{"compound": "AlN", "space_group": "F-43m", "method": "hybrid DFT (HSE06)", "unit cell volume (Z = 4) [Å³]": 83.13, "volume per atom [Å³]": 10.39}
{"compound": "BaF6InK", "space_group": "P-31c", "method": "DFT (r2SCAN)", "unit cell volume (18 atoms) [Å³]": 324.5}